Simulation summary

| compound | space group | functional | result |
|---|---|---|---|
| monoclinic CdSnO3 (cadmium metastannate) | C2/m, monoclinic | GGA-PBEsol | unit cell volume 274.3 Å³; number of atoms in the cell 20; volume per atom 13.71 Å³ |
| hexagonal Re1 Se4 Ta1 | P-6m2, hexagonal | optB88-vdW | unit cell volume (6 atoms) 131.9 Å³ |
| rhombohedral I6 In2 K1 Pu1 | R3, rhombohedral | r²SCAN+rVV10 | unit cell volume (hexagonal axes) 1363 Å³; number of atoms in the cell 30; volume per atom 45.42 Å³ |
| pseudobrookite-type magnesium dititanate | - | r2SCAN meta-GGA | unit cell volume 363.1 Å³; number of atoms in the cell 32 |
| tetragonal Nb2 V1 W3 | P4/mmm, tetragonal | r²SCAN+SOC | unit cell volume (6 atoms) 96.14 Å³ |
| hexagonal Cl3 I3 Lu2 | P-6, hexagonal | PET-MAD-S 1.6 (machine-learned potential) | unit cell volume 273.8 Å³; number of formula units Z 1 |
| tetragonal TlIO4 (thallium periodate) | I4_1/a, tetragonal | r²SCAN+rVV10 | unit cell volume 425.3 Å³; number of atoms in the cell 24; volume per atom 17.72 Å³ |
| tetragonal Cu1 Ti1 V1 | P4/nmm, tetragonal | r2SCAN meta-GGA | unit cell volume 84.06 Å³; number of atoms in the cell 6 |
| cubic BaSnO3 | Pm-3m | GGA-PBE | unit cell volume 73.49 Å³; number of formula units Z 1 |
| orthorhombic Co1 Hf1 Ni1 Ta1 | Amm2, orthorhombic | HSE12s | unit cell volume (8 atoms) 119.2 Å³ |
| hexagonal SiO2 (silica) | P6_322, hexagonal | non-SCC DFTB (tight binding) | unit cell volume (12 atoms) 176.8 Å³; volume per atom 14.73 Å³ |
| RbLiTaNbO6 | R3m | GGA-PBEsol | unit cell volume (hexagonal axes) 384.5 Å³; number of formula units Z 3 |
| orthorhombic O8 Sn3 Ti1 | C222, orthorhombic | GGA-PBE | unit cell volume 327.7 Å³; number of atoms in the cell 24 |
| M-niobium pentoxide | I4/mmm, tetragonal | r2SCAN meta-GGA | unit cell volume 1592 Å³; number of atoms in the cell 112 |
| tetragonal Nb1 Pd4 | I4/m, tetragonal | GGA-PBEsol | unit cell volume (10 atoms) 149.2 Å³ |
| hexagonal Ag1 La5 Pb3 | P6_3/mcm, hexagonal | r2SCAN meta-GGA | unit cell volume 587.5 Å³; number of formula units Z 2 |